Ta3W (space group P4/mmm, No. 123) / DFT (r2SCAN) / DOS at the Fermi level (SOC included) 1.03 per eV per atom / SOC-corrected cohesive energy 7.57 eV/atom
C11b Cr2Al (space group I4/mmm), -0.8% biaxial strain in the (110) plane / hybrid DFT (HSE06) / volume per atom 12 Å³/atom
La3Pt5Al6 (space group Pmmn, No. 59) / DFT (r2SCAN) / formation enthalpy -1.1 eV/atom
CaAgIn3 (space group I4mm, No. 107) / DFT (r2SCAN) / spectral reflectance R(λ) at 450 nm 67 % / spectral reflectance R(λ) at 550 nm 63 % / spectral reflectance R(λ) at 633 nm 63 % / spectral reflectance R(λ) at 650 nm 64 %
AgZn2InS4 (space group I-42m, No. 121), (101) surface, outermost layer half a plane of Ag, subsurface S / DFT (r2SCAN) / calculated electronic band gap of the surface 1.52 eV
Y4CoPt3 (space group Pmm2, No. 25) / DFT (r2SCAN) / modulus of rigidity 27.6 GPa / modulus of elasticity 75.5 GPa / Poisson ratio (ν) 0.37 / ρ 9.40 g/cm³ / incompressibility K 92.9 GPa / AU 0.85
Tb3CuSnSe7 (space group P6_3, No. 173) / DFT (r2SCAN) / nearest-neighbour bond length d(Cu–Se) 2.34 Å / nearest-neighbour bond length d(Sn–Se) 2.52 Å / nearest-neighbour bond length d(Tb–Se) 2.85 Å
NiAsF (space group P2_1, No. 4) / r2SCAN and PBEsol+U / static εr 35
La3AlO (space group Pm-3m), (110) surface, ending in half a plane of La over LaAlO / r2SCAN+rVV10 / scalar surface stress ½ Tr f (positive if tensile) 0.6 N/m
Zr2Co (space group Pnma, No. 62) / DFT (r2SCAN) / Zr 4d projected DOS at the Fermi level (states/eV per Zr atom) 0.68 / Co 3d projected DOS at the Fermi level (states/eV per Co atom) 0.53
CuInSe2(110) (I-42d) contacted by TmIn3(110) (Pm-3m) / r2SCAN+rVV10 with HSE06 band edges (remark: this method failed a lab check: a barrier's change between two metals on one substrate; 4f levels left out) / Schottky barrier to the conduction band -0.15 eV / Schottky barrier to the valence band 0.89 eV
CaCo(AsO4)(OH) (space group P212121) / r2SCAN+U / magnetic moment 0.0 μB per atom
AuPS2 (space group Pm), +2% biaxial strain in the (100) plane, other dimensions held / DD-r2SCANH / calculated lowest direct bandgap 1.854 eV
C12H24Br2N6S3Zn (space group R3, No. 146) / r2SCAN+rVV10 / electron DOS effective mass 6.0 mₑ / effective density of states at the conduction band edge at 300 K 3.7e+20 cm⁻³ / energy of the next conduction band above the lowest one 0.01 eV / valence-band hole effective mass 23 mₑ / valence-band density-of-states effective mass 16 mₑ / effective valence band density of states (300 K) 1.6e+21 cm⁻³
WMo (space group Cmmm, No. 65) / DFT-PBEsol / bulk modulus B 303 GPa
LaYRu2Zn (space group Imm2, No. 44) / DFT (r2SCAN) / interband contribution to ε2 at 0.5 eV 50 / interband contribution to ε2 at 0.75 eV 41 / interband contribution to ε2 at 1 eV 46 / interband contribution to ε2 at 1.25 eV 27 / interband contribution to ε2 at 1.5 eV 23 / interband contribution to ε2 at 2 eV 19